Simulation summary

PET-OMat-S (machine-learned potential) run on CdSnO2Se [P4/mmm] finished: volume of the unit cell = 91.51 Å³, number of atoms in the cell = 5
r2SCAN meta-GGA run on ordered In0.5Ga0.5As [Pmc2_1] finished: cell volume V (8 atoms) = 204.0 Å³
SCAN run on vacancy-ordered double perovskite Cs2SnBr6 finished: cell volume V = 1296 Å³, number of atoms in the cell = 36
r²SCAN+rVV10 run on U2ZrS6 [C2/m] finished: cell volume (18 atoms) = 464.9 Å³
r2SCAN meta-GGA run on TiNbVSn [Pmmm] finished: volume of the conventional unit cell (Z = 2) = 140.6 Å³
r²SCAN+D3(BJ) run on CSe2 [P42/mnm] finished: unit cell volume = 184.5 Å³, number of atoms in the cell = 6
GGA-PBE run on RbYS2 [R-3m] finished: unit cell volume (hexagonal axes) = 332.2 Å³, number of atoms in the cell = 12, volume per atom = 27.68 Å³
PET-OMat-S (machine-learned potential) run on NaCl-type LiBr finished: conventional cell volume = 167.1 Å³, number of formula units Z = 4
PET-OMat-S (machine-learned potential) run on Ag10CuAu3 [Pm] finished: cell volume V (14 atoms) = 244.3 Å³
r2SCAN meta-GGA run on Zr2MnAl3 [R-3m] finished: volume of the unit cell (hexagonal axes, Z = 3) = 315.2 Å³, volume per atom = 17.51 Å³
r²SCAN+D4 run on jamesonite Pb4FeSb6S14 finished: volume of the conventional unit cell (Z = 2) = 1218 Å³
r2SCAN meta-GGA run on Al9Tl3N2 [P-3m1] finished: volume of the conventional unit cell (14 atoms) = 256.0 Å³